Li2OsO3 (C2/m) was studied in DFT (r2SCAN), where its formation energy from the elements equals -1.6 eV per atom.

gersdorffite (nickel sulfarsenide) (No. 198) was studied in DFT (r2SCAN), where its formation energy from the elements equals -0.4 eV per atom.